r2SCAN + spin-orbit coupling run on MnAl3 (space group P42/mnm) finished: magnetocrystalline anisotropy K = 0.23 MJ/m³, magnetic anisotropy energy (MAE) = 0.092 meV per magnetic atom
PET-MAD-S 1.6 (machine-learned potential) run on NiCu2In4 (space group R-3m), (0001) plane strained biaxially by +2% finished: lowest ω_opt(Γ) (< 0 if imaginary) = 64.89 cm⁻¹
r2SCAN with HSE06 band edges run on K6Si2O7 (space group P21/c), silicon-site aluminum, in the growth limit that most favours this defect (remark: further charges may be stable) finished: formation energy with the Fermi level at midgap = 0.12 eV
GGA-PBEsol run on Tm6Ni2Sn (space group Immm) finished: mean atomic volume = 23.2 A^3/atom
r2SCAN+rVV10 run on Sr3P2 (space group Ia-3) finished: maximum phonon wavenumber = 284 cm⁻¹, highest LO phonon frequency at Γ = 284 cm⁻¹, arithmetic mean of the phonon frequencies = 149 cm⁻¹, equivalent Debye temperature for the first phonon frequency moment = 287 K, maximum phonon gap = 22 cm⁻¹, phonon zero-point energy EZP = 27.8 meV/atom
r2SCAN with HSE06 band edges run on Ba3(BO3)P (space group P63/mmc), oxygen monovacancy (remark: further charges may be stable) finished: ε(+1/+2) − Ev = 0.12 eV, Ec − ε(+1/+2) = 2.15 eV, ε(0/+1) − Ev = 0.85 eV, Ec − ε(0/+1) = 1.42 eV
r2SCAN with HSE06 band edges run on Ca4Nb2O9 (space group P21/c), niobium monovacancy, 4e site (0.33, 0.51, 0.16) finished: number of unpaired electrons in the -5 charge state = 0.00
GGA-PBEsol run on In3AlP2Sb2 (space group P3m1) finished: enthalpy of formation = -0.13 eV per atom
HSE06 + spin-orbit coupling run on BaSbO(BO3) (space group Pnma), conduction-band electrons finished: thermoelectric power (TEP) at 600 K with doping of 1e+18 per cubic centimetre = -666 uV/K, thermoelectric power (TEP) at 600 K with doping of 1e+19 per cubic centimetre = -469 uV/K, thermoelectric power (TEP) at 600 K with doping of 1e+20 per cubic centimetre = -279 uV/K, thermoelectric power (TEP) at 600 K with doping of 1e+21 per cubic centimetre = -126 uV/K
r2SCAN + spin-orbit coupling run on Cs2SrCaF6 (space group P4/mmm) finished: hole-band spin splitting = 0.00 meV, valence-band linear Rashba/Dresselhaus spin-splitting coefficient = 0.00 eV Å, conduction-band spin splitting Δc = 0.00 meV, k-linear conduction-band spin-splitting coefficient = 0.00 eV Å
r²SCAN run on BaP10 (space group Cmc21) finished: highest polar longitudinal optical phonon frequency = 484 cm⁻¹
r2SCAN and r2SCAN+rVV10 run on SrSnSeS (space group Pmm2) (remark: has imaginary modes) finished: ε_inf = 11.8, refractive index (RI) = 3.43, optical anisotropy Δn = 1.040, reflectivity below the band gap = 0.301, αel = 20.9 Å³ per formula unit, highest polar longitudinal optical phonon frequency = 231 cm⁻¹
r2SCAN + spin-orbit coupling run on Sr7Zr(BO3)6 (space group R-3), conduction-band electrons finished: thermoelectric power (TEP) at 900 K with doping of 1e+18 per cubic centimetre = -712 uV/K, thermoelectric power (TEP) at 900 K with doping of 1e+19 per cubic centimetre = -514 uV/K, thermoelectric power (TEP) at 900 K with doping of 1e+20 per cubic centimetre = -316 uV/K, thermoelectric power (TEP) at 900 K with doping of 1e+21 per cubic centimetre = -122 uV/K
r²SCAN run on Ba3Gd4O9 (space group R3) finished: magnetization M = 0.00 Bohr magnetons per atom
r2SCAN+rVV10 with HSE06 band edges run on SiO2(100) [I-42d]/Th3P4(110) heterointerface finished: valence band offset ΔEv (positive if lower in the substrate) = -4.17 eV, conduction band offset ΔEc (positive if lower in the substrate) = 3.11 eV
band alignment (HSE06, as a correction to r2SCAN+rVV10) run on Zn3BeTe4 (space group I-42m), (110) surface, against: water finished: height of the HSE06 conduction band edge above the water reduction level at pH 7 = 1.17 eV, band-edge overpotential for oxygen evolution χ(O₂) at pH 7 (HSE06) = 0.39 eV, min(HER margin, OER margin) at pH = 7 (HSE06, most stable surface) = 0.39 eV
r²SCAN run on Ba2Mg12Zn7 (space group P-6) finished: plasma frequency ωp = 3.85 eV, square root of the mean-square Fermi velocity = 5.74 ×10⁵ m/s, electrical resistivity times electron MFP = 20.3 ×10⁻¹⁶ Ω m², minimum plasma energy ħω_p = 3.01 eV, largest principal plasma frequency = 5.12 eV, product of bulk resistivity and mean free path (ρ0λ) along the optimal axis = 11.8 ×10⁻¹⁶ Ω m²
GGA-PBEsol run on Ba2HfS2Se2 (space group I4/mmm) finished: lowest ω_opt(Γ) (< 0 if imaginary) = 54.42 cm⁻¹
r2SCAN+rVV10 run on Tl3AgAu2Cl9 (space group P-3m1) finished: DOS at EF with SOC = 0.14 per eV per atom
LDA run on In5Ga2BN8 (space group P3m1) (remark: doubtful: it includes the strain energy of another functional's geometry) finished: enthalpy of formation = -0.40 eV per atom
r²SCAN run on Hf3Mo2Pd (space group Cmmm) finished: bulk modulus K = 164 GPa
LDA run on Sc3InGa2N6 (space group Amm2), neutral scandium monovacancy (site 1 of 3), 24-site supercell, all Δμ = 0 relative to the elemental phases (remark: doubtful: it includes the strain energy of another functional's geometry) finished: defect formation energy = 9.39 eV
r²SCAN run on CuNbO3 (space group R-3c) finished: bulk modulus K = 229 GPa
r²SCAN run on ZrSe (space group Pnma) finished: average imaginary part of the interband relative permittivity (800–2500 nm) = 25